Computed values

Sr$_2$PdHfO$_6$ (space group P2$_1$/c) by r2SCAN shifted to the HSE06 gap => long-wavelength limit of the optical refractive index n$_∞$ 2.29, electronic contribution to the dielectric constant 5.23, index of refraction at 589 nm 2.41, long-wavelength birefringence 0.010, birefringence Δn at 589 nm 0.011, constringence 13
K$_5$NpS$_6$ (space group C2/m) by r2SCAN+rVV10 shifted to the HSE06 gap => long-wavelength limit of the optical refractive index n$_∞$ 2.19, electronic contribution to the dielectric constant 4.81, index of refraction at 589 nm 2.63, long-wavelength birefringence 0.018, birefringence Δn at 589 nm 0.022, E$_{onset}$ (direct absorption, α = 1/μm) 1.96 eV
C$_{10}$H$_8$N$_4$S (space group P3$_2$21) by r2SCAN+rVV10 shifted to the HSE06 gap => long-wavelength limit of the optical refractive index n$_∞$ 1.80, electronic contribution to the dielectric constant 3.23, index of refraction at 589 nm 1.84, long-wavelength birefringence 0.024, birefringence Δn at 589 nm 0.026, constringence 28
Rb3BiPa2O9 (space group P-3m1) by r2SCAN shifted to the HSE06 gap with spin–orbit coupling => long-wavelength limit of the optical refractive index n$_∞$ 2.10, electronic contribution to the dielectric constant 4.40, index of refraction at 589 nm 2.20, long-wavelength birefringence 0.007, birefringence Δn at 589 nm 0.010, constringence 12
Sc$_2$Hf$_2$O$_7$ (space group C2/m) by r2SCAN shifted to the HSE06 gap => long-wavelength limit of the optical refractive index n$_∞$ 1.89, electronic contribution to the dielectric constant 3.57, index of refraction at 589 nm 1.92, long-wavelength birefringence 0.048, birefringence Δn at 589 nm 0.051, constringence 42
K$_2$BaAm$_2$O$_7$ (space group I4/mmm) by r2SCAN shifted to the HSE06 gap => long-wavelength limit of the optical refractive index n$_∞$ 2.09, electronic contribution to the dielectric constant 4.39, index of refraction at 589 nm 2.19, long-wavelength birefringence 0.066, birefringence Δn at 589 nm 0.053, constringence 13
Ca$_2$(CN$_2$)F$_2$ (space group P$\bar{3}$m1) by r2SCAN shifted to the HSE06 gap => long-wavelength limit of the optical refractive index n$_∞$ 1.68, electronic contribution to the dielectric constant 2.83, index of refraction at 589 nm 1.70, long-wavelength birefringence 0.339, birefringence Δn at 589 nm 0.367, constringence 42
RbLiPm$_2$Se$_4$ (space group Cmcm) by r2SCAN+rVV10 shifted to the HSE06 gap => long-wavelength limit of the optical refractive index n$_∞$ 2.38, electronic contribution to the dielectric constant 5.68, index of refraction at 589 nm 2.57, long-wavelength birefringence 0.062, birefringence Δn at 589 nm 0.101, E$_{onset}$ (direct absorption, α = 1/μm) 2.64 eV